plumbic oxide (I4₁/amd), +3% (100) biaxial strain by r²SCAN → lowest zone-center optical phonon frequency (negative if imaginary) 84.05 1/cm
CaNp₄O₁₂ (C2/m) by r2SCAN+U → energy above the convex hull 69 meV atom⁻¹, mass density 7.07 g/cc
Sr₃V₂O₈ (011̄2)/SrO (100) stack by r2SCAN+rVV10 with HSE06 band edges → hole barrier from Sr₃V₂O₈ into SrO -2.00 eV, electron barrier from SrO into Sr₃V₂O₈ -1.54 eV
monoclinic chromic chloride by r2SCAN+U+rVV10 and HSE06 → ε_inf 3.70, ε_ionic 1.28, optical refractive index 1.92, birefringence 0.235, sub-bandgap reflectance 0.100, electronic dipole polarizability 10.1 Å³ per formula unit [measured: refractive index 2 (at 589 nm, only one index listed)]
TaVB₄ (Immm) by r²SCAN → real dielectric function ε1(633 nm) -15, imaginary permittivity ε″ at 633 nm 18
InP/In₀.₇₅Ga₀.₂₅As₀.₈₁₂₅P₀.₁₈₇₅ heterostructure on InP(001) by HSE06+SOC → electron barrier from InP into In₀.₇₅Ga₀.₂₅As₀.₈₁₂₅P₀.₁₈₇₅ -0.335 eV, hole barrier from InP into In₀.₇₅Ga₀.₂₅As₀.₈₁₂₅P₀.₁₈₇₅ -0.419 eV, computed Eg(InP) 1.384 eV, computed Eg(In₀.₇₅Ga₀.₂₅As₀.₈₁₂₅P₀.₁₈₇₅) 0.630 eV
Pt₅Te₄ (P2₁/c) by PBEsol+DMFT at 600 K with a fixed double counting, paramagnetic → computed paramagnetic-phase band gap from dynamical mean-field theory 0.0 eV, m*/m_DFT from DMFT 1.04, γ per formula unit (DMFT) 6.0 mJ/(mol K²), DMFT instantaneous local magnetic moment 0.904 μ_B, DMFT persistent local moment 0.00 μ_B
Tl₃CmBr₆ (P2₁/c) by r2SCAN+rVV10 → closest curium–bromine separation 2.85 Å, shortest Tl–Br distance 3.22 Å